Simulation summary

HfCoZn (Cmcm, #63) / HSE06 / volume of the unit cell (12 atoms): 179.4 Å³ / volume per atom: 14.95 Å³
Tl3SbBr6 (P21/c, #14) / PBE / unit cell volume: 767.6 Å³ / number of atoms in the cell: 20
GeSi3 (P-3m1, #164) / PET-OMAD-S (machine-learned potential) / volume of the conventional unit cell (8 atoms): 164.7 Å³ / volume per atom: 20.59 Å³
In3GaP4 (I-43m, #217) / PET-OMat-S (machine-learned potential) / unit cell volume (16 atoms): 327.1 Å³